DFT results

Within DFT (r2SCAN), orthorhombic La3Ni2Ge2 (space group Immm) (remark: metallic, and in good metals electrons carry most of the heat) is found to have a B/G of 3.24, a longitudinal acoustic velocity of 3.83 km s⁻¹, a transverse elastic wave velocity v_t of 1.79 km s⁻¹, a v_m of 2.02 km s⁻¹, a T_Debye of 209 K and a κ_ph,min of 0.50 W/(m·K).